DFT results

monoclinic ordered Hf$_{0.5}$Ti$_{0.5}$O$_{2}$ (Pc) was studied in SevenNet-l3i5 (machine-learned potential), where its cell volume V (12 atoms) equals 132.4 Å³ and its volume per atom equals 11.03 Å³.

Within DFT (PBEsol), Ba2SrIrSe6 (Fm-3m) is found to have a cell volume of 1150 Å³ and a number of formula units Z of 4.

orthorhombic Sn$_{2}$GeSi$_{5}$ (Ima2) was studied in DFT (r2SCAN), where its conventional cell volume equals 763.4 Å³ and its number of formula units Z equals 4.

Within DFT (r2SCAN), tetragonal SrAuIn$_{3}$ (I4mm) is found to have a cell volume (Z = 2) of 264.5 Å³ and a volume per atom of 26.45 Å³.

trigonal CaLaPd$_{2}$Cu$_{2}$ (P$\bar{3}$m1) was studied in DFT (r2SCAN), where its volume of the unit cell equals 125.2 Å³ and its number of formula units Z equals 1.

rhombohedral MoHfSiN (R3m) was studied in DFT (PBEsol), where its volume of the unit cell (hexagonal axes) equals 164.5 Å³, its number of atoms in the cell equals 12 and its volume per atom equals 13.71 Å³.

Within DFT (PBEsol), cubic Co$_{4}$Ti$_{3}$Fe (Im$\bar{3}$m) is found to have a conventional cell volume of 193.3 Å³, a number of formula units Z of 2 and a volume per atom of 12.08 Å³.

Within DFT (r2SCAN), Hf3Zr (R3m) is found to have a cell volume V (hexagonal axes) of 272.8 Å³ and a number of formula units Z of 3.